zinc-blende MgSe | r²SCAN+D3(BJ) | volume of the unit cell: 207.2 Å³ | number of atoms in the cell: 8 | volume per atom: 25.90 Å³
Cd2SSe [P3m1] | Stillinger-Weber (force field) | volume of the unit cell: 104.9 Å³ | number of formula units Z: 1